Simulation summary

r2SCAN gives CaCu2Zn2 in I4/mmm a zz component of the Ca electric-field-gradient tensor in its principal axis system of 1.81 ×10²¹ V/m², a quadrupole asymmetry parameter for calcium of 0.00, an abs(C_Q) for Ca of 1.78 MHz, a highest zero-field quadrupole resonance frequency of the Ca nuclei of 0.382 MHz, a zz component of the Cu electric-field-gradient tensor in its principal axis system of -2.09 ×10²¹ V/m² and a quadrupole asymmetry parameter for copper of 0.00.
r2SCAN predicts that Al2IrV in Fm-3m, No. 225 has a V 3d partial density of states at the Fermi level per eV per V atom of 0.75, an Ir 5d partial density of states at the Fermi level per eV per Ir atom of 0.28 and an Al 3p partial density of states at the Fermi level per eV per Al atom of 0.14.
r2SCAN with HSE06 band edges predicts that W on Zn's site in zinc-blende ZnSe in F-43m has an unpaired-spin count for q = +2 of 2.
r2SCAN predicts that Sc6Si5 in Ibam, No. 72 has a resistivity–mean free path product along the worst axis of 58.9 ×10⁻¹⁶ Ω m².
r2SCAN gives Ti3B2 in P4/mbm, No. 127 a volume per atom of 11.8 Å^3/atom.
r2SCAN gives Yb3Al5O12 in Ia-3d a zz component of the O electric-field-gradient tensor in its principal axis system of 2.08 ×10²¹ V/m², a quadrupole asymmetry parameter for oxygen of 0.92, an abs(C_Q) for O of 1.29 MHz and a highest zero-field quadrupole resonance frequency of the O nuclei of 0.346 MHz.
HISS predicts that K3Nb2AsSe11 in Cc (on the r2SCAN+rVV10 structure) has a theoretical lowest direct bandgap of 2.30 eV.
r2SCAN predicts that ZnCuLa in P-6m2, No. 187 has an abs(C_Q) for Cu of 41.6 MHz, a highest zero-field quadrupole resonance frequency of the Cu nuclei of 20.8 MHz, a zz component of the Zn electric-field-gradient tensor in its principal axis system of 8.30 ×10²¹ V/m², a quadrupole asymmetry parameter for zinc of 0.00, an abs(C_Q) for Zn of 24.5 MHz and a highest zero-field quadrupole resonance frequency of the Zn nuclei of 7.34 MHz.
r2SCAN+U predicts that LiMnCr2F8 in Cmm2 has an effective mass of electrons along the crystallographic c axis of 2.9 m0, an electron effective mass along the a axis of 8.9 m0 and a conduction-band effective mass along b of 12 m0.
HSE06 predicts that a N_O-V_O pair in β-gallium sesquioxide (remark: shallow levels aren't counted) has a most positive stable charge state of 3 e and a lowest stable q of -1 e.
r2SCAN gives VCaF5 in Immm, No. 71 (remark: not the ground state; doubtful: the run may have ended in a false, metastable or unconverged electronic or spin state) a theoretical bandgap of 0.00 eV.
r2SCAN gives RuLa5Si2 in Pbam, No. 55 a G of 25.0 GPa, an elastic modulus (E) of 64.9 GPa, a Poisson's coefficient ν of 0.30, a D_calc of 6.19 g cm⁻³, a B of 52.5 GPa and a universal anisotropic index of 0.25.
r2SCAN gives D024 Al3Dy a highest phonon energy ħω_max of 38 meV.
r2SCAN gives Ga2ZnPt2Sc in P-3m1, No. 164 an interband ε_2 at 3 eV of 11 and an interband ε_2 at 5 eV of 8.3.
r2SCAN gives Sn3Zr in Cmcm, No. 63 an average atomic basin volume of zirconium from Bader analysis of 17.3 Å3 and an average atomic basin volume of tin from Bader analysis of 26.6 Å3.
optB88-vdW predicts that Hf2Ge in I4/mcm has a volume per atom of 19.6 Å^3/atom.